Calculated properties

r²SCAN run on BiMgF5 [No. 15] finished: conduction-band Fröhlich electron–phonon coupling constant = 6.96, hole Fröhlich coupling constant = 11.4, average LO phonon energy = 49 meV
r²SCAN run on BaZn2(BO3)2 [No. 19] finished: conduction-band Fröhlich electron–phonon coupling constant = 3.25, electron polaron binding energy = 139 meV, electron-polaron mass m_pol = 0.95 m_e, average LO phonon energy = 41 meV
r²SCAN run on Mg2TeO5 [C2/c] finished: conduction-band Fröhlich electron–phonon coupling constant = 1.89, electron polaron binding energy = 145 meV, electron-polaron mass m_pol = 0.67 m_e, hole Fröhlich coupling constant = 6.25, average LO phonon energy = 75 meV
r²SCAN run on ZnInGaSe2S2 [No. 1] finished: conduction-band Fröhlich electron–phonon coupling constant = 0.570, electron polaron binding energy = 18 meV, electron-polaron mass m_pol = 0.22 m_e, hole Fröhlich coupling constant = 1.33, hole polaron binding energy = 42 meV, average LO phonon energy = 31 meV
r2SCAN+U run on CoInTeO6 [P312] finished: conduction-band Fröhlich electron–phonon coupling constant = 1.09, electron polaron binding energy = 65 meV, electron-polaron mass m_pol = 0.41 m_e, hole Fröhlich coupling constant = 3.21, hole polaron binding energy = 200 meV, m* (hole polaron) = 6.5 m_e
r2SCAN+rVV10 and r2SCAN run on MoSe2 [No. 187] finished: conduction-band Fröhlich electron–phonon coupling constant = 0.031, electron polaron binding energy = 1.1 meV, electron-polaron mass m_pol = 0.70 m_e, hole Fröhlich coupling constant = 0.042, hole polaron binding energy = 1.5 meV, m* (hole polaron) = 1.2 m_e
r²SCAN run on Sr4SnO6 [No. 167] finished: conduction-band Fröhlich electron–phonon coupling constant = 2.04, electron polaron binding energy = 115 meV, electron-polaron mass m_pol = 0.54 m_e, average LO phonon energy = 55 meV
r²SCAN run on BiHfTaO6 [No. 163] finished: conduction-band Fröhlich electron–phonon coupling constant = 2.58, electron polaron binding energy = 169 meV, electron-polaron mass m_pol = 1.4 m_e, hole Fröhlich coupling constant = 2.13, hole polaron binding energy = 139 meV, m* (hole polaron) = 0.87 m_e